MACE-MPA-0 (machine-learned potential) run on K2Zn2O3 (P2_1/c) finished: cell volume (14 atoms) = 219.5 Å³